1. BiAg3Te3 (R-3), (10-10) slab, outermost layer BiAg3Te3, subsurface BiAg3Te3: r2SCAN+rVV10 tensile surface stress τ averaged over in-plane directions 0.2 N/m
2. MgBe2HgTe4 (P-42m): DFT (r2SCAN) density 5.550 g/cm3, avg. NN distance r_NN 2.572 angstrom, lattice parameter a 5.983 angstrom, lattice parameter c 6.297 angstrom, mean Be–neighbor distance (4 nearest neighbors) 2.499 angstrom, mean Mg–neighbor distance (4 nearest neighbors) 2.762 angstrom
3. Zn5LiNi (P4/mmm): DFT (r2SCAN) theoretical energy gap 0.0 eV
4. cesium tetrachloropalladate(II) (P4/mmm): r2SCAN+rVV10 formation energy per atom -1.7 eV atom⁻¹